Calculated properties

- GaOF [Fddd]: r2SCAN computed minimum direct energy gap 3.23 eV
- monoclinic Fr$_{2}$Cd$_{2}$Te$_{2}$S [C2/m, monoclinic]: HSE06 computed minimum direct energy gap 2.31 eV, computed energy gap including spin-orbit interaction 2.10 eV, computed smallest same-k valence-to-conduction gap with SOC 2.10 eV